tetragonal KTlPb [P4/nmm, tetragonal] by DFT (r2SCAN) -> net magnetic moment 0.00 μB/formula unit
Ca2ReH6 [Fm-3m] by DFT (r2SCAN) -> net magnetic moment 0.00 μB/formula unit